1. K2CoPt2S4 in C2/m: HSE06 with independent particles, at long wavelengths static birefringence Δn (HSE06, IPA) 0.269, static refractive index (HSE06, independent-particle approximation) 2.40